- CuSiSb2 [P4/mmm]: MACE-MPA-0 (machine-learned potential) unit cell volume 82.03 Å³, number of atoms in the cell 4
- Ti2NiRu [P4/mmm]: DFT (r2SCAN) unit cell volume 55.76 Å³, number of formula units Z 1, volume per atom 13.94 Å³
- MgOF [C2/m]: r2SCAN+D3(BJ) conventional cell volume (Z = 4) 116.8 Å³
- BaAgGe [P-6m2]: DFT (PBEsol) volume of the conventional unit cell (3 atoms) 83.04 Å³
- Lu2Se3 [C2/m]: DFT (LDA) cell volume V (20 atoms) 499.9 Å³
- Mg5Al3 [C2]: PET-OMat-S (machine-learned potential) unit cell volume (Z = 2) 324.7 Å³
- ZnZrN2 [I-42d]: DFT (r2SCAN) cell volume V (Z = 4) 218.7 Å³, volume per atom 13.67 Å³
- MgZn4Se4Te [Cm]: DFT (r2SCAN) volume of the conventional unit cell 491.1 Å³, number of formula units Z 2